Simulation summary

Q: What does PBEsol+DMFT give for YNbGe (space group P4/nmm)?
A: The electronic specific-heat coefficient γ is 12.363 mJ/(mol K²).

Task: estimate the PBEsol+DMFT result for GaVS4 (space group Pnc2).
Answer: electronic specific-heat coefficient γ 2.220 mJ/(mol K²)

Q: What does PBEsol+DMFT give for a (110) slab of tetragonal MgCo5Ga4 (space group P4/mmm, #123) (d_slab = 4.1 Å)?
A: The electronic specific-heat coefficient γ is 136.3 mJ/(mol K²).

Task: estimate the PBEsol+DMFT result for the (100) surface of CuCN2 (space group Cmcm) (7.4 Å film).
Answer: electronic specific-heat coefficient γ 4.040 mJ/(mol K²)

Q: What does PBEsol+DMFT give for tetragonal TaW2Mo5 (space group I4/mmm, #139)?
A: The electronic specific-heat coefficient γ is 9.520 mJ/(mol K²).

Task: estimate the PBEsol+DMFT result for tetragonal Sc3CoAg2 (space group P4/mmm, #123) (cell parameters taken from Sc3CoCu2).
Answer: electronic specific-heat coefficient γ 11.316 mJ/(mol K²)

Q: What does PBEsol+DMFT give for tetragonal Sc2TiGaO (space group P4/mmm, #123)?
A: The electronic specific-heat coefficient γ is 14.500 mJ/(mol K²).

Task: estimate the PBEsol+DMFT result for tetragonal BaLaCuO4 (space group I4mm, #107) (biaxially strained by +1% in the (001) plane).
Answer: electronic specific-heat coefficient γ 5.369 mJ/(mol K²)

Q: What does PBEsol+DMFT give for tetragonal CaNb2In4 (space group I4/mmm, #139)?
A: The electronic specific-heat coefficient γ is 14.357 mJ/(mol K²).

Task: estimate the PBEsol+DMFT result for tetragonal Hf4MnFe3 (space group P4/mmm, #123) (P = 4 GPa).
Answer: electronic specific-heat coefficient γ 18.520 mJ/(mol K²)

Task: estimate the PBEsol+DMFT result for tetragonal Ti5MoRh4 (space group P4/mmm, #123).
Answer: electronic specific-heat coefficient γ 24.65 mJ/(mol K²)

Task: estimate the PBEsol+DMFT result for a (10-11) slab of rhombohedral Co3Al4 (space group R-3m, #166) (d_slab = 10.2 Å).
Answer: electronic specific-heat coefficient γ 29.764 mJ/(mol K²)